DFT results

| Crystal | Space group | Method | Vibrational entropy at 50 K [J/(mol K)] | Vibrational entropy at 100 K [J/(mol K)] | Vibrational entropy at 200 K [J/(mol K)] | Vibrational entropy at 298 K [J/(mol K)] | Vibrational entropy at 600 K [J/(mol K)] | Vibrational entropy at 1000 K [J/(mol K)] | expt. |
|---|---|---|---|---|---|---|---|---|---|
| CaMo3(BO3)4 | C2 | r2SCAN+U | 14 | 66 | 192 | 302 | 564 | 792 | - |
| GaTaO$_{4}$ | C2/m | r²SCAN | 7.2 | 27.6 | 74.4 | 114.0 | 202.2 | 274.2 | - |
| brannerite-type CoV$_{2}$O$_{6}$ | - | r2SCAN+U | 8.1 | 36.9 | 104.4 | 162.9 | 292.5 | 400.5 | - |
| MgPa$_{4}$O$_{10}$ | I4/m | r²SCAN | 26 | 92 | 230 | 345 | 580 | 766 | - |
| Ba$_{3}$Ge$_{6}$O$_{12}$N$_{2}$ | P-3 | r²SCAN | 58 | 166 | 363 | 520 | 856 | 1132 | - |
| BaAgAuGeSe4 | C2 | r2SCAN+rVV10 | 75.2 | 161.6 | 278.4 | 353.6 | 490.4 | 592.0 | - |
| DyCo(CN)6·4H2O | Cmcm | r2SCAN+rVV10 | 36 | 117 | 281 | 419 | 723 | 985 | - |
| ZrS | P4/nmm | r²SCAN | 5.6 | 18.8 | 43.0 | 60.4 | 93.6 | 118.8 | - |
| Y$_{2}$CdGe$_{2}$ | P4/mbm | r²SCAN | 22.0 | 70.0 | 142.5 | 189.5 | 274.5 | 338.0 | - |
| CsAuF4 | Immm | r²SCAN | 43.2 | 92.4 | 162.6 | 211.8 | 307.8 | 382.2 | - |
| Mn(SeO$_{4}$)$_{2}$ | C2/m | r2SCAN+rVV10 | 25 | 66 | 148 | 218 | 373 | 504 | - |
| Zn$_{3}$MnTe$_{4}$ | P-43m | r2SCAN+rVV10 | 56.0 | 136.8 | 253.6 | 328.8 | 465.6 | 567.2 | - |
| Bi$_{2}$TeS$_{2}$ | R3m | r2SCAN+rVV10 | 40.5 | 94.0 | 168.0 | 215.5 | 301.0 | 364.5 | - |
| Nb$_{2}$(PO$_{4}$)$_{3}$ | C2/c | r²SCAN | 22 | 73 | 187 | 284 | 512 | 711 | - |
| Ga3AlO6 | P-1 | r²SCAN | 5 | 29 | 93 | 155 | 298 | 417 | - |
| rosiaite-type MnSb$_{2}$O$_{6}$ | - | r2SCAN+U | 9.9 | 37.8 | 102.6 | 161.1 | 292.5 | 400.5 | - |
| CdIn4P4Se | R3m | r2SCAN+rVV10 | 56 | 133 | 256 | 343 | 509 | 635 | - |
| Sr$_{3}$Pt$_{2}$O$_{6}$ | C2/c | r²SCAN | 22 | 77 | 179 | 262 | 433 | 569 | - |
| Cu2CdGeTe3S | Cm | r2SCAN+rVV10 | 53.6 | 131.2 | 244.8 | 318.4 | 454.4 | 555.2 | - |
| orthorhombic BaSi2 | Pnma | r²SCAN | 15.6 | 40.8 | 78.3 | 104.1 | 153.9 | 191.4 | - |
| ordered Mg$_{0.5}$Hg$_{0.5}$Se | Cm | r2SCAN+rVV10 | 19.6 | 38.4 | 65.8 | 84.2 | 118.0 | 143.2 | - |
| AlMoO$_{4}$ | Cmmm | r2SCAN+U | 2.4 | 13.8 | 49.8 | 86.4 | 171.6 | 243.6 | - |
| A-type Y$_{2}$O$_{3}$ | P-3m1 | r²SCAN | 6.0 | 25.5 | 69.0 | 105.5 | 183.0 | 244.5 | Y2O3 (cubic, Ia-3): standard entropy = 99 J/(mol K) (298 K) |
| C$_{12}$H$_{24}$Cl$_{2}$CuMn$_{2}$N$_{4}$O$_{8}$ | P-1 | r2SCAN+rVV10 | 90 | 223 | 456 | 641 | 1118 | 1590 | - |
| BaIr2P2 | I4/mmm | r²SCAN | 23.0 | 62.0 | 124.0 | 167.5 | 250.5 | 313.5 | - |
| Hg$_{3}$ZrS$_{2}$Cl$_{6}$ | P2$_{1}$/c | r2SCAN+rVV10 | 96 | 208 | 368 | 476 | 679 | 830 | - |
| SrMg$_{2}$BiSb | P3m1 | r2SCAN+rVV10 | 29.5 | 77.5 | 148.5 | 195.0 | 280.0 | 343.0 | - |
| Sc2O2Se | P63/mmc | r²SCAN | 4.0 | 21.5 | 66.0 | 103.5 | 181.5 | 243.0 | - |
| Sr$_{4}$SiP$_{4}$ | P4$_{2}$/nmc | r2SCAN+rVV10 | 28.8 | 96.3 | 209.7 | 288.9 | 439.2 | 552.6 | - |
| 6H-CdI$_{2}$ | P3m1 | r2SCAN+rVV10 | 38.1 | 78.6 | 127.2 | 156.3 | 208.2 | 246.3 | CdI2 (CdI2 type, P-3m1): standard entropy = 38.5 cal/(mol K) (298 K) |
| ErSCl | Pmmn | r2SCAN+rVV10 | 14.1 | 37.5 | 76.2 | 103.2 | 153.3 | 191.1 | - |
| ordered Cd$_{0.5}$Zn$_{0.5}$Se | P-4m2 | r2SCAN+rVV10 | 13.2 | 32.0 | 60.4 | 79.0 | 113.2 | 138.4 | - |